DFT results

rev-vdW-DF2 run on Po2Bi2S, sheet, two layers, parallel, Po over Bi finished: IP = 5.01 eV
r²SCAN+rVV10 run on PdCoO₂(0001)/Bi₂GeTe₄(0001) (remark: this method failed a lab check: work of separation) finished: ideal work of separation (W_sep) = 2.28 J/m^2